First-principles data

NaGdCr2O8 [I-4m2] / r²SCAN / energy above the ground-state hull 0.0 meV atom⁻¹ / cohesive energy per atom 5.28 eV per atom / ρ 4.23 g cm⁻³
calcium manganese germanide CaMnGe [P4/nmm] / r²SCAN / average phonon frequency ⟨ω⟩ 162 1/cm / equivalent Debye temperature for the first phonon frequency moment 311 K / largest phonon band gap 0 1/cm / zero-point energy 30.2 meV atom⁻¹ / constant-volume specific heat (Cv, 298 K) 0.423 J g⁻¹ K⁻¹
rock-salt KCl, T = 300 K / r²SCAN+rVV10 / third- to second-order force ratio F3/F2 in percent at classical thermal displacements 29 / percent 4-phonon contribution to τ⁻¹ of heat-carrying phonons 31 / Wigner coherence term as a percentage of total κL 2
Ba-Mg-Pd-Ga compound BaMgPdGa2 [Imm2] / r²SCAN / average Bader volume of Ba 26.5 Å^3 / average Bader volume of Mg 7.8 Å^3 / average Bader volume of Pd 29.5 Å^3 / average Bader volume of Ga 25.2 Å^3